Calculated properties

We ran r2SCAN+rVV10 on C16H15N3O2 (P-1) and found that its formation energy is -0.16 eV/atom.
When trigonal TiS2(0001)/cubic PbS(100) is calculated with r2SCAN+rVV10, the work of separation is 0.466 J/m², the shortest distance across is 3.25 Å and the interface dipole is 1.37 eV.
We ran r²SCAN on monoclinic Au4GaSn (C2/m) and found that its mean Bader basin volume (Au) is 20.6 Å³, its mean Bader basin volume (Ga) is 13.4 Å³ and its mean Bader basin volume (Sn) is 17.8 Å³.
When monoclinic ordered Ba1.5Sr0.5PaN3 (C2/m) is calculated with r²SCAN, the electron density of states mass is 0.57 m_e, the effective density of conduction states at 300 K is 1.1e+19 per cm³, the distance to the next conduction band is 0.82 eV, the hole mass is 0.81 m_e, the hole density of states mass is 1.5 m_e and the effective density of valence states at 300 K is 4.5e+19 per cm³.
When CeOs2 (Fd-3m) is calculated with r²SCAN, the interband ε2 (0.5 eV) is 132, the interband ε2 (0.75 eV) is 99, the interband ε2 (1 eV) is 97, the interband ε2 (1.25 eV) is 54, the interband ε2 (1.5 eV) is 46 and the interband ε2 (2 eV) is 24.
When tetragonal Mn3Pt (P-4m2) is calculated with r²SCAN, the mean linear thermal expansion at 300 K is 12.8 ppm/K, the mean linear thermal expansion from 300 to 1000 K is 13.3 ppm/K, the fully quasi harmonic thermal expansion at 300 K is 13.7 ppm/K, the electrons part of thermal expansion is -0.1 ppm/K, the mean Gruneisen parameter at 300 K is 1.71 and the thermal pressure at 300 K is 4.6 MPa/K.
When tetragonal CaAuZnAl2 (I4mm) is calculated with r²SCAN, the quadrupole coupling size (Zn) is 4.85 MHz, the highest NQR line (Zn) is 1.46 MHz, the field gradient Vzz (Al) is -0.57 ×10²¹ V/m², the field gradient's asymmetry (Al) is 0.32, the quadrupole coupling size (Al) is 2.02 MHz and the highest NQR line (Al) is 0.595 MHz.
We ran PBEsol on the (11-20) rhombohedral B5P2AsSb2 surface (R3m) (film 6.9 angstroms in thickness) and found that its surface ionization energy is 5.11 eV.
When orthorhombic HfNiRuZn (Pmmm) is calculated with r²SCAN (remark: metallic, and in good metals electrons carry most of the heat), the electronic thermal conductivity by Wiedemann Franz at 300 K is 56 W/(m K), the bulk over shear modulus is 2.39, the longitudinal sound speed is 4.96 km/s, the transverse sound speed is 2.57 km/s, the mean sound speed is 2.88 km/s, the Debye temperature is 353 K and the minimum lattice thermal conductivity is 0.96 W/(m K).
When tetragonal La5Rh2Sb (I4/mcm) is calculated with r²SCAN, the formation energy is -0.82 eV/atom.
We ran r²SCAN on monoclinic CaGdAl3O7 (P2_1) and found that its quadrupole coupling size (Gd) is 613 MHz and its highest NQR line (Gd) is 310 MHz.
We ran r2SCAN+rVV10 on Hf4CO (P21/c) and found that its volume is 15.6 Å³/atom.
We ran r²SCAN on tetragonal EuGa2Al2 (I4/mmm) and found that its nearest neighbours (Ga–Ga) is 2.49 Å, its nearest neighbours (Ga–Al) is 2.60 Å and its nearest neighbours (Eu–Ga) is 3.27 Å.
We ran r²SCAN on Ni2Zn3Sn2 (P63/mmc) and found that its resistivity times mean free path along worst axis is 22.2 ×10⁻¹⁶ Ω m².
When monoclinic In(TeO3)Br (P2_1/c) is calculated with r2SCAN+rVV10, the field gradient Vzz (In) is -8.50 ×10²¹ V/m², the field gradient's asymmetry (In) is 0.99, the quadrupole coupling size (In) is 159 MHz, the highest NQR line (In) is 24.2 MHz, the field gradient Vzz (Te) is -47.9 ×10²¹ V/m² and the field gradient's asymmetry (Te) is 0.03.
When ThCr2Si2-type ScCo2Si2 is calculated with r²SCAN, the width of hyperbolic range is 0.00 eV and the mean interband ε2 from 800 to 2500 nm is 32.
When the (111) cubic Ni2MnGa surface (Fm-3m) (outermost layer half a plane of Mn, subsurface Ni) is calculated with r²SCAN, the moment within spheres of topmost atoms (Mn) is 4.01 μB and the moment within spheres of topmost atoms (Ni) is 0.43 μB.
When the point defect Ag_Nb (5-fold site) in tetragonal Ba2Nb5O9 (P4/mmm) (1/10 substitution) is calculated with r²SCAN, the density of states within about 0.4 eV of the Fermi level is 0.121 states/eV per atom.
We ran HSE06 on tetragonal CoNi5 (P4/mmm) (+1% isotropic strain within the (001) plane) and found that its density of states within about 0.2 eV of the Fermi level is 0.417 states/eV per atom, its spin polarisation near the Fermi level is -54.24 % and its largest spin moment on one atom is 2.148 μB.
When the point defect Va_Li in trigonal Li2HfF6 (P-31m) (optimal growth conditions for forming the defect) is calculated with r2SCAN with HSE06 band edges, the formation energy with Fermi level at valence band top (charge +1) is 2.06 eV, the formation energy with Fermi level at valence band top (charge 0) is 2.73 eV and the formation energy with Fermi level at valence band top (charge -1) is 4.08 eV.
We ran PBEsol on monoclinic HfSi2Ge3N8 (C2/m) (remark: doubtful) and found that its mean electronic relative permittivity is 7.263 and its long-wavelength refractive index (mean over directions) is 2.695.
When the (010) orthorhombic CaTiO3 surface (Cmcm) (outermost layer O, subsurface Ti2O2, from the bulk band edges) is calculated with HSE06, the surface electron affinity is 3.70 eV.
We ran r²SCAN on RbClF6 (R-3) and found that its electron mass (in the ab plane) is 8.2 m_e and its electron mass (along c) is 5.9 m_e.
When hexagonal MnNiGa (P6_3/mmc) is calculated with the RPA on formation and cohesion (on r2SCAN's orbitals) (remark: from α-Mn), the formation energy by the RPA is -0.35 eV per atom.